DFT results

MnW3V8 in P-4m2 by AM05 (remark: another spin order may be lower) -> magnetic moment per formula unit 1.95 μB
Hf5CrRu10B4 in P4/m by PBE -> magnetic moment per formula unit 0.00 μB
rock-salt MgSe in Fm-3m by PBE -> magnetic moment per formula unit 0.00 μB
Ti4MnIr in P4/mmm by r2SCAN (remark: other calculations of this phase find no net moment) -> magnetic moment per formula unit 1.08 μB